Simulation summary

With HSE06+SOC, we obtain for the Ge$_{1-x}$Sn$_{x}$ (x = 0.09375)/Si$_{1-x}$Ge$_{x}$ (x = 0.75) interface, pseudomorphic on Ge(110) a CBO (Si$_{0.25}$Ge$_{0.75}$ relative to Ge$_{0.90625}$Sn$_{0.09375}$) of 0.115 eV, a VBO (Ge$_{0.90625}$Sn$_{0.09375}$ relative to Si$_{0.25}$Ge$_{0.75}$) of 0.371 eV, a calculated band gap of Ge$_{0.90625}$Sn$_{0.09375}$ of 0.364 eV and a calculated band gap of Si$_{0.25}$Ge$_{0.75}$ of 0.850 eV.
With DFT (r2SCAN), we obtain for MnFePt6 (space group P4/mmm) a heat of formation of -0.41 eV atom⁻¹.
Calculations on SrAu4Cd2 (space group I4/mmm) with DFT (r2SCAN) yield a room-temperature resistivity of 14.0 μΩ cm.
With r2SCAN+rVV10, we obtain for the 155Gd Mössbauer spectrum of CeGdSe4S2 (space group Amm2) a Gd isomer shift relative to the SmPd$_{3}$ source of 0.62 mm/s, an eQV_zz(Gd) of 0.70 mm/s, a gadolinium electric field gradient (V$_{zz}$) of 1.59 ×10²¹ V/m² and a gadolinium electric field gradient (EFG) asymmetry parameter of 0.11.